Calculated properties

- IrCo₆Ag₅ [#65]: GGA-PBEsol (remark: another spin order may be lower) total magnetic moment 11.18 μB/formula unit
- tungsten trioxide [#185]: PBE0 total magnetic moment 0.00 μB/formula unit
- Sc₂ZrN₃ [#71]: r²SCAN total magnetic moment 0.00 μB/formula unit
- HfTaPt₆ [#194]: r²SCAN total magnetic moment 0.00 μB/formula unit
- YRhH₃ [#221]: r²SCAN total magnetic moment 0.00 μB/formula unit
- ZrTiNb₂I₁₂ [#12]: r²SCAN+D3(BJ) (remark: doubtful; another spin order may be lower) total magnetic moment 0.86 μB/formula unit
- KBiF4 [I41/amd]: r²SCAN total magnetic moment 0.00 μB/formula unit
- Ir₄SnB₄ [#86]: r²SCAN total magnetic moment 0.00 μB/formula unit
- LiGe₂As₃ [#9]: r²SCAN+D4 total magnetic moment 0.00 μB/formula unit
- indium titanate [#62]: r²SCAN+rVV10 total magnetic moment 0.00 μB/formula unit
- NaHg₄ [#87]: r²SCAN total magnetic moment 0.00 μB/formula unit
- CeOsAsN [#129]: r²SCAN total magnetic moment 0.00 μB/formula unit
- TlHgF2 [I4/mmm]: r²SCAN total magnetic moment 0.00 μB/formula unit
- PtCo₂Pd [#99]: GGA-PBEsol (remark: another spin order may be lower) total magnetic moment 4.13 μB/formula unit
- Cu₆FeGeS₈ [#216]: SCAN total magnetic moment 2.34 μB/formula unit
- Mg2V2O7 [P-3]: r²SCAN+rVV10 total magnetic moment 0.00 μB/formula unit
- MnAu5Al [P4/mmm]: TASK (remark: other calculations of this phase find no net moment) total magnetic moment 4.93 μB/formula unit
- La₃AlCrS₇ [#4]: r²SCAN total magnetic moment 0.00 μB/formula unit
- TlNbI₃Br₂Cl [#1]: r²SCAN+rVV10 total magnetic moment 0.00 μB/formula unit
- KPuSn₂Cl₈ [#2]: r²SCAN+U total magnetic moment 5.00 μB/formula unit
- Ti₂TcB₂ [#127]: r²SCAN total magnetic moment 0.00 μB/formula unit
- UCuSb2 [P4/nmm]: HSE (remark: another spin order may be lower) total magnetic moment 2.37 μB/formula unit
- YInNHS₂ [#166]: HSEsol total magnetic moment 0.00 μB/formula unit
- Sr₃LuInO₆ [#167]: r²SCAN total magnetic moment 0.00 μB/formula unit